{"compound": "As2In2Sr", "space_group": "P63/mmc, No. 194", "method": "B3LYP", "isotropic shear modulus [GPa]": 30.5, "isotropic Young's modulus [GPa]": 74.1, "isotropic Poisson's ratio": 0.216, "elastic constant C11 [GPa]": 86.6, "elastic constant C12 [GPa]": 22.6, "elastic constant C13 [GPa]": 22.0}
{"compound": "perovskite O3ScY", "system": "non-spin-polarized", "method": "r2SCAN+U+rVV10", "volume [Å³/atom]": 12.2}
{"compound": "GaIn3Y4", "space_group": "Pmm2, No. 25", "method": "r2SCAN meta-GGA", "formation energy [eV/atom]": -0.64}
{"compound": "AsRuTa", "space_group": "F-43m, No. 216", "system": "point defect Sn_{As}", "method": "HSE06 hybrid DFT", "transition level above valence band (0/-1) [eV]": 0.01, "transition level below conduction band (0/-1) [eV]": 1.32}
{"compound": "As4Pd4TiZr2", "space_group": "Pm, No. 6", "method": "HSE06+SOC", "undoped Seebeck coefficient with scattering by density of states (300 K) [μV/K]": 7, "undoped Seebeck coefficient with scattering by density of states (600 K) [μV/K]": 9, "undoped Seebeck coefficient with scattering by density of states (900 K) [μV/K]": 11}
{"compound": "AuAsO3", "space_group": "C2/m", "method": "r2SCAN meta-GGA", "elastic constant (C46) [GPa]": 3.9}
{"compound": "N2STi2", "space_group": "Cmc21, No. 36", "method": "HISS", "calculated smallest direct gap [eV]": 2.570}
{"compound": "Cd4O8SiSn", "space_group": "P2/m, No. 10", "method": "OFR2", "volume [Å³/atom]": 11.8}
{"compound": "hexagonal C(0001) on top of BaNiO3(10-10)", "method": "r2SCAN+rVV10", "remark": "this method failed a lab check: work of separation", "work of separation [J/m²]": 0.38}
{"compound": "Sr2PN3", "space_group": "Cmce", "system": "electrons", "method": "r2SCAN+SOC", "highest power factor over relaxation time (300 K) [×10¹⁰ W/(m K² s)]": 7.6, "highest power factor over relaxation time (600 K) [×10¹⁰ W/(m K² s)]": 23, "highest power factor over relaxation time (900 K) [×10¹⁰ W/(m K² s)]": 39}
{"compound": "Mo6NdTe8", "space_group": "R-3, No. 148", "method": "r2SCAN+rVV10", "density [g/cm³]": 7.76, "energy above competing phases [meV/atom]": 35, "states at Fermi level [per eV per atom]": 0.57}
{"compound": "a-FeCoP (atomic ratio Fe:Co:P = 41:38:21)", "method": "r2SCAN meta-GGA", "remark": "a learned potential made the glass", "density [g/cm³]": 7.574, "mean coordination": 12.18, "mean bond length [Å]": 2.526, "formation energy [eV/atom]": -0.143}
{"compound": "Mn3N", "space_group": "P6322, No. 182", "system": "biaxially strained by -0.8% in the (10-10) plane", "method": "HSE06 hybrid DFT", "net magnetic moment [μB/atom]": 2.50}
{"compound": "Hf3Ni4Bi2Sb2", "space_group": "I-42m", "method": "r2SCAN meta-GGA", "electron mass (in the ab plane) [m_e]": 0.35, "electron mass (along c) [m_e]": 0.93}
{"compound": "C18H11F", "space_group": "P21, No. 4", "method": "r2SCAN+rVV10 shifted to the HSE06 gap", "calculated onset above band gap [eV]": 0.05, "direct absorption at 589 nm [per μm]": 0.00, "efficiency of an ideal solar cell 0.5 μm thick by direct absorption [%]": 15.0}
{"compound": "AlCuP2Rb2", "space_group": "Ibam, No. 72", "method": "r2SCAN+rVV10", "calculated band gap [eV]": 0.98}
{"compound": "Co4MnPb2Ti", "space_group": "P4/nmm, No. 129", "system": "same cell size and shape as TiMnCo4Sn2", "method": "PBEsol+DMFT", "largest lasting moment of a d shell in the paramagnet [μB]": 3.537, "largest instantaneous moment of a d shell [μB]": 3.687}
{"compound": "Sr2InGaTe5", "space_group": "Cmc21", "method": "r2SCAN+SOC", "valence spin splitting [meV]": 0.00, "conduction spin splitting [meV]": 22, "conduction spin splitting coefficient α [eV Å]": 0.72}
{"compound": "Ca2HfSb4V", "space_group": "P2/m, No. 10", "system": "same cell size and shape as Ca2HfZrSb4", "method": "r2SCAN meta-GGA", "mean distance to the nearest neighbour [Å]": 2.954, "mean distance from the V site to its 6 nearest neighbours [Å]": 2.859}
{"compound": "RhS6Ta3", "space_group": "P6322, No. 182", "method": "r2SCAN meta-GGA", "plasma frequency [eV]": 1.50, "rms Fermi velocity [×10⁵ m/s]": 2.22, "resistivity times mean free path [×10⁻¹⁶ Ω m²]": 53.8, "lowest plasma frequency [eV]": 1.43, "highest plasma frequency [eV]": 1.61, "resistivity times mean free path along best axis [×10⁻¹⁶ Ω m²]": 47.4}
{"compound": "D022 Al3Hf", "method": "r2SCAN meta-GGA", "mean Bader charge (Hf) [e]": 0.74, "mean Bader charge (Al) [e]": -0.25}
{"compound": "L12 Fe3Pt", "system": "biaxially strained by -2.4% in the (110) plane", "method": "MEAM (force field)", "remark": "without LO-TO splitting", "highest zone-center phonon frequency [cm-1]": 255}
{"compound": "SrAu4", "space_group": "I4/mmm", "method": "r2SCAN meta-GGA", "resistivity times mean free path along worst axis [×10⁻¹⁶ Ω m²]": 17.6}
{"compound": "CsNaTe", "space_group": "P4/nmm, No. 129", "system": "point defect F_{Te}, under the most favorable growth conditions for the defect", "method": "r2SCAN+rVV10 with HSE06 band edges", "formation energy with Fermi level in mid gap [eV]": 0.42}